First-principles data

- Sn3TiS4Se4 (space group P3m1): PET-MAD-S 1.6+D3(BJ) (machine-learned potential) cell volume 281.8 Å³, number of atoms in the cell 12, volume per atom 23.49 Å³
- Li3CrMnP2 (space group Pccm): r²SCAN cell volume V (14 atoms) 199.5 Å³
- Si4C3Ge (space group Pmm2): LAK unit cell volume 99.92 Å³, number of atoms in the cell 8
- zirconium(IV) selenide (ZrSe2) (space group P-3m1): LDA unit-cell volume (3 atoms) 72.11 Å³
- SbBrF2 (space group Pca2_1): r2SCAN+D4 unit-cell volume (16 atoms) 360.0 Å³
- cuprite red copper oxide: r2SCAN+U+rVV10 unit-cell volume (6 atoms) 76.68 Å³
- Cu2SiSe3 (space group Imm2): r2SCAN+rVV10 cell volume 245.3 Å³, number of atoms in the cell 12
- Mg2SbN3 (space group C2/c): PBEsol unit-cell volume (24 atoms) 305.2 Å³, volume per atom 12.72 Å³
- Mg5S4Te (space group I-4): PBEsol unit cell volume 486.7 Å³, number of formula units Z 2
- strontium dioxide (SrO2) (space group Cmcm): LDA conventional cell volume 195.7 Å³, number of atoms in the cell 12
- Pt4Au (space group I4/m): PBEsol conventional cell volume (10 atoms) 154.0 Å³
- LaPd2Sb2 (space group P4/nmm): r²SCAN unit cell volume (Z = 2) 229.7 Å³
- Na3InCl6 (space group P-31c): r2SCAN+rVV10 cell volume 497.2 Å³, number of atoms in the cell 20, volume per atom 24.86 Å³
- hcp Si (space group P63/mmc): r2SCAN+rVV10 unit cell volume (2 atoms) 27.26 Å³, volume per atom 13.63 Å³
- RbScF4 (space group Cmc21): r2SCAN+rVV10 conventional cell volume 402.7 Å³, number of formula units Z 4
- UAu2 (space group P6/mmm): LDA (remark: not the ground state) unit cell volume (Z = 1) 56.74 Å³